First-principles data

Zr2MgS3 (P-3m1)
functional: DFT-r2SCAN
imaginary part of the interband dielectric function averaged over 800–2500 nm: 9.8
⟨σ_abs⟩/V over the 700–1350 nm band for a small sphere in H₂O: 9.3 μm² per μm³
⟨σ_abs⟩/V over the 400–700 nm band for a small sphere in H₂O: 27.5 μm² per μm³